- orthorhombic ScYSb2 (Pmmn, #59): r2SCAN+rVV10 energy above hull 17 meV/atom, cohesive energy 4.79 eV/atom, states at Fermi level 0.14 per eV per atom, unenhanced Sommerfeld coefficient 1.28 mJ/(mol K²), density 5.72 g/cm³, formation energy with spin-orbit coupling -1.252 eV/atom
- C15 Co2Nb (Fd-3m, #227), +1% biaxial strain parallel to (001): PBEsol+DMFT electronic heat capacity coefficient γ 14.712 mJ/(mol K²) [measured: unstrained Co2Nb (MgCu2 type, Fd-3m): Sommerfeld coefficient = 18.9 mJ/(mol K²)]
- monoclinic InSiTe3 (C2/m, #12): r2SCAN+rVV10 isochoric heat capacity (50 K) 59.0 J/(mol K), isochoric heat capacity (100 K) 90.0 J/(mol K), isochoric heat capacity (200 K) 110.5 J/(mol K), isochoric heat capacity (298 K) 117.5 J/(mol K), isochoric heat capacity (600 K) 122.5 J/(mol K), isochoric heat capacity (1000 K) 124.0 J/(mol K)
- cubic RuMgNd4 (F-43m, #216): r2SCAN meta-GGA energy above hull 0.0 meV/atom, states at Fermi level 0.89 per eV per atom, unenhanced Sommerfeld coefficient 12.66 mJ/(mol K²), density 6.65 g/cm³
- tetragonal ZnPt6Mo (P4/mmm, #123): r2SCAN meta-GGA energy above hull 0.0 meV/atom, cohesive energy 5.51 eV/atom, states at Fermi level 0.51 per eV per atom, unenhanced Sommerfeld coefficient 9.60 mJ/(mol K²), density 18.42 g/cm³, formation energy with spin-orbit coupling -0.344 eV/atom
- δ-Ni2Al3 (P-3m1, #164): PBEsol+DMFT electronic heat capacity coefficient γ 3.515 mJ/(mol K²)
- monoclinic TiSbS2 (C2/c, #15): r2SCAN meta-GGA energy above hull 89 meV/atom, cohesive energy 4.32 eV/atom, states at Fermi level 0.51 per eV per atom, unenhanced Sommerfeld coefficient 4.76 mJ/(mol K²), density 4.61 g/cm³, formation energy with spin-orbit coupling -1.034 eV/atom
- monoclinic Sn2VSe6 (C2/m, #12): PBEsol+DMFT electronic heat capacity coefficient γ 34.443 mJ/(mol K²)